Formula & Space group & Method & Electric field gradient V_zz at N [×10²¹ V/m²] & Nitrogen electric field gradient (EFG) asymmetry parameter & N quadrupolar coupling constant C_Q (absolute value) [MHz] & Highest N NQR frequency [MHz] & Electric field gradient V_zz at F [×10²¹ V/m²] & Fluorine electric field gradient (EFG) asymmetry parameter \\
\hline
C20H14F2N2 & P21/c & r2SCAN+rVV10 & -9.43 & 0.21 & 4.66 & 3.74 & 27.1 & 0.18 \\